DFT results

compound  space group  system  theory  mean phonon thermal conductivity κph at room temperature from the Peierls-Boltzmann equation with a learned interatomic potential [W/(m K)]  maximum directional lattice thermal conductivity κ_lat at room temperature (BTE with MLIP force constants) [W/(m K)]  lattice thermal conductivity along the least conductive direction at room temperature (BTE, machine-learned potential) [W/(m K)]  ratio of maximum to minimum directional lattice thermal conductivity at room temperature from the Boltzmann transport equation with a machine learning interatomic potential  mean phonon thermal conductivity κph at room temperature for isotopically pure material (Boltzmann transport, machine-learned force field) [W/(m K)]  mean ratio of phonon linewidth to phonon frequency at room temperature from the Boltzmann equation with MLIP force constants [%]
CaIBr  Pnma, orthorhombic  temperature: 300  Boltzmann equation in PET-MAD, on a structure that the potential relaxed and DFT didn't  1.04  1.77  0.54  3.27  1.04  3.0
LiSc2CF3  P6_3/mmc, hexagonal  temperature: 300  Boltzmann equation in PET-MAD, on a structure that the potential relaxed and DFT didn't  5.41  6.31  3.63  1.74  5.43  4.3
InSbO3  Pnma, orthorhombic  temperature: 300  Boltzmann equation in PET-MAD, on a structure that the potential relaxed and DFT didn't  6.56  8.63  5.43  1.59  6.58  2.0
MgAgAs-type TiPtGe  -  temperature: 300  Boltzmann equation in PET-MAD (on a structure that the potential relaxed and DFT didn't)  27.10  27.10  27.1  1.00  27.90  0.5
CdSb2S4  Pnma  temperature: 300  Boltzmann equation in PET-OMAD, on a structure that the potential relaxed and DFT didn't  1.00  1.78  0.54  3.27  1.00  6.0
lanthanum uranium oxide La2UO6  P-3m1, trigonal  temperature: 300  Boltzmann equation in PET-OMat, on a structure that the potential relaxed and DFT didn't  4.32  4.46  4.03  1.11  4.33  3.3
NaAgCo2O4  P-6m2  temperature: 300  Boltzmann equation in PET-MAD, on a structure that the potential relaxed and DFT didn't  45.83  64.39  8.71  7.39  46.70  0.6
Sc3O3(BO3)  P6_3/m, hexagonal  temperature: 300  Boltzmann equation in PET-MAD, on a structure that the potential relaxed and DFT didn't  6.63  11.02  4.44  2.48  6.71  1.5
CsBaBi intermetallic  Pnma, orthorhombic  temperature: 300  Boltzmann equation in PET-MAD, on a structure that the potential relaxed and DFT didn't  0.83  1.06  0.64  1.64  0.83  1.7
CsYAs4O12  P-31m, trigonal  temperature: 300  Boltzmann equation in PET-MAD, on a structure that the potential relaxed and DFT didn't  6.86  9.57  1.43  6.68  6.86  1.2
sodium zinc indium sulfide NaZn2InS4  R-3m, rhombohedral  temperature: 300  Boltzmann equation in PET-MAD (on a structure that the potential relaxed and DFT didn't)  4.40  5.40  2.30  2.34  4.40  2.3
potassium magnesium phosphide KMgP  P4/nmm, tetragonal  temperature: 300  Boltzmann equation in PET-OMAD (on a structure that the potential relaxed and DFT didn't)  3.50  4.30  1.80  2.44  3.50  1.9